Within PBEsol+D3, a nanosheet of Po2Bi2S (two layers, parallel, Po over Po) is found to have an interlayer binding energy of the bilayer of 0.320 J/m^2.